Co3Al2Si3O12 [Ia-3d]
functional: r²SCAN+U
Néel temperature T_N: 11 K
magnetic ordering temperature in the mean-field approximation: 15 K
Weiss constant θ: 3.9 K
magnon bandwidth: 3.6 meV
maximum spin wave speed c_max: 0.62 km/s

MnSe5 [P2/m]
functional: r²SCAN+rVV10
Néel temperature T_N: 168 K
magnetic ordering temperature in the mean-field approximation: 246 K
Weiss constant θ: 14 K
magnon bandwidth: 75 meV
maximum spin wave speed c_max: 19 km/s
magnon velocity (minimum): 8.7 km/s

MnPW [Pnma]
functional: DFT-r2SCAN
Néel temperature T_N: 609 K
magnetic ordering temperature in the mean-field approximation: 789 K
magnon bandwidth: 338 meV
maximum spin wave speed c_max: 56 km/s

Co₂ScTi₃ [Pmc2₁]
functional: DFT-r2SCAN
Néel temperature T_N: 141 K
magnetic ordering temperature in the mean-field approximation: 224 K